Simulation summary

## rhombohedral HfBa4O6 (R-3c)
r2SCAN results
main Raman peak position: 78 cm⁻¹
percentage of the total Raman spectral area in the strongest line: 28
scattering efficiency of the strongest Raman line: 33 ×10⁻⁹ per cm per sr
total Raman efficiency S_tot: 120 ×10⁻⁹ per cm per sr
isotropic average of the electronic dielectric tensor: 4.01

## tetragonal Ru3Co4(105) (I4/mmm)
r2SCAN results
surface energy: 2.38 J/m^2

## tetragonal SnIn2Au4Sb (I4/mmm)
PBEsol results
remark: without LO-TO splitting
highest-frequency Γ mode without LO–TO splitting: 140 cm⁻¹

## YAlCO (P63mc), neutral O vacancy, 32-atom cell, from the pure elements
LDA results
remark: doubtful: it includes the strain energy of another functional's geometry
energy of formation: 6.67 eV

## beta-tellurium dioxide(001) (Pbca), top layer O, then Te, from the bulk band edges
r²SCAN+rVV10 results
valence band maximum below the vacuum level: 5.99 eV

## rhombohedral Zr4Hf3ScN8 (R-3m)
r2SCAN results
average Bader volume of Sc: 8.7 Å3
average Bader volume of Hf: 10.9 Å3
average Bader volume of Zr: 11.7 Å3
average Bader volume of N: 12.6 Å3

## monoclinic CrAgF7 (P2_1/m)
r²SCAN+U+rVV10 results
ΔHf: -1.96 eV per atom

## cubic FeMnCrSb (F-43m)
r2SCAN results
free-carrier plasma frequency: 1.89 eV
rms Fermi velocity ⟨v_F²⟩^(1/2): 2.60 ×10⁵ m/s
product of resistivity and mean free path: 40.5 ×10⁻¹⁶ Ω m²
transport spin polarisation: 100 %

## tetragonal bismuth tantalate (I4_1/a)
r2SCAN results
O 2p PDOS per atom integrated over occupied states: 4.9
barycentre of the filled part of the O 2p band referenced to the valence band edge Ev: -2.89 eV

## triclinic MnRbO2 (P-1)
r²SCAN+U results
bulk/shear modulus ratio: 2.46
longitudinal speed of sound: 4.39 km s⁻¹
transverse acoustic velocity: 2.26 km s⁻¹
average sound velocity: 2.53 km s⁻¹
Debye temperature (ΘD): 291 K
κph,min: 0.74 W m⁻¹ K⁻¹

## tetragonal NaCsSe (P4/nmm), hole-type charge carriers
r²SCAN + spin-orbit coupling results
Seebeck coefficient S at T = 600 K and doping concentration 1e+18 cm⁻³: 646 uV/K
Seebeck coefficient S at T = 600 K and doping concentration 1e+19 cm⁻³: 449 uV/K
Seebeck coefficient S at T = 600 K and doping concentration 1e+20 cm⁻³: 260 uV/K
Seebeck coefficient S at T = 600 K and doping concentration 1e+21 cm⁻³: 133 uV/K

## tetragonal Cu8BaP4(310) (I4/m), top layer Cu, then Cu and Cu
r2SCAN results
shift of the outer Cu atoms toward the vacuum, relative to the slab midplane: -0.38 angstrom

## orthorhombic FeCl2F2 (Cmmm)
r²SCAN+U+rVV10 results
electron effective mass along the c axis: 0.22 m₀

## Cu2InGaTe4 (I-42m)
r²SCAN+rVV10 results
√⟨u²⟩ per Cartesian component for Cu at 298 K: 0.131 angstrom
√⟨u²⟩ per Cartesian component for In at 298 K: 0.116 angstrom
√⟨u²⟩ per Cartesian component for Ga at 298 K: 0.110 angstrom
√⟨u²⟩ per Cartesian component for Te at 298 K: 0.106 angstrom

## ZnGeF4 (P21/c)
r2SCAN results
magnetization M: 0.00 μB per atom

## rhombohedral N5H16RhO3Cl6 (R32)
r²SCAN+rVV10 results
calculated smallest direct band-gap energy Eg,dir: 2.09 eV

## tetragonal CuBaSeF (P4/nmm), sulfur-for-fluorine substitution (SF), 1-in-8 replacement
r2SCAN results
unit-cell parameter a: 4.254 angstrom
c-axis lattice parameter: 9.413 angstrom
average distance from the impurity site to the 4 nearest atoms: 2.801 angstrom
ΔV_atom/V_atom: 4.243 %

## triclinic C14H30CuN8O2S2 (P-1)
r²SCAN+rVV10 results
calculated smallest direct band-gap energy Eg,dir: 1.99 eV

## monoclinic GaAg2SrF8 (P2/m)
r²SCAN + spin-orbit coupling results
Ag orbital moment for magnetization along the b axis: 0.040 μB
m_orb(Ag) for M ∥ [0.07 0 1]: 0.054 μB

## glassy In0.72Hf0.28Ox
r²SCAN+rVV10 results
remark: a learned potential made the glass
300 K min. thermal conductivity (Cahill-Pohl): 0.88 W m⁻¹ K⁻¹
high-temperature minimum thermal conductivity (Cahill model): 0.97 W m⁻¹ K⁻¹
P-wave velocity VP: 4.80 km s⁻¹
transverse sound velocity: 2.42 km s⁻¹

## wurtzite beryllium telluride, self-trapped hole polaron
r2SCAN results
remark: no self-trapped carrier was found
EST: 0.00 eV

## monoclinic cadmium pyrovanadate (C2/m), hole-type charge carriers
r²SCAN + spin-orbit coupling results
Seebeck coefficient S at room temperature and doping concentration 1e+18 cm⁻³: 649 uV/K
Seebeck coefficient S at room temperature and doping concentration 1e+19 cm⁻³: 451 uV/K
Seebeck coefficient S at room temperature and doping concentration 1e+20 cm⁻³: 258 uV/K
Seebeck coefficient S at room temperature and doping concentration 1e+21 cm⁻³: 111 uV/K

## rhombohedral IrScSr3O6 (R-3c), temperature: 600 K
r2SCAN results
frequency at 50% cumulative lattice thermal conductivity for 100 nm grains: 85 cm⁻¹
frequency at 90% cumulative lattice thermal conductivity for 100 nm grains: 276 cm⁻¹

## Pt2Mo-type VNi2 (Immm)
HSE12 results
lowest optical phonon frequency at Γ (imaginary shown as negative): 181.2 cm⁻¹

## Gd3AlVS7 (P63)
r2SCAN results
me* (∥ ab): 37 m₀
electron effective mass along the c axis: 3.6 m₀

## monoclinic SnLiKS2 (C2/m), at 3 GPa
HSE06 results
lowest optical phonon frequency at Γ (imaginary shown as negative): 28.52 cm⁻¹

## defect chalcopyrite zinc gallium telluride, gallium vacancy (VGa), 2b lattice site, (x, y, z) = (0, 0, 0.5), growth limit where this defect forms most easily
r²SCAN+rVV10 with HSE06 band edges results
defect formation energy at mid-gap: 1.38 eV

## BiInTeO6 (P-31c)
r2SCAN results
√⟨u²⟩ per Cartesian component for Bi at 298 K: 0.080 angstrom
√⟨u²⟩ per Cartesian component for In at 298 K: 0.077 angstrom
√⟨u²⟩ per Cartesian component for Te at 298 K: 0.061 angstrom
√⟨u²⟩ per Cartesian component for O at 298 K: 0.089 angstrom

## tetragonal Au2Pd9Sb (P4/mmm)
r2SCAN results
absorptive part of the interband relative permittivity at 0.5 eV: 142
absorptive part of the interband relative permittivity at 0.75 eV: 83
absorptive part of the interband relative permittivity at 1 eV: 49
absorptive part of the interband relative permittivity at 1.25 eV: 35
absorptive part of the interband relative permittivity at 1.5 eV: 28
absorptive part of the interband relative permittivity at 2 eV: 18

## S4At2O15 (P1)
r²SCAN+rVV10 results
mean atomic volume: 14.3 Å³/atom

## Ba2MgTe3 (Pnma)
r2SCAN results
magnetization M: 0.00 μB per atom

## monoclinic yttrium pyrogermanate (C2/m), -1% isotropic strain within the (001) plane
PBEsol+SOC results
lowest optical phonon frequency at Γ (imaginary shown as negative): -25.41 cm⁻¹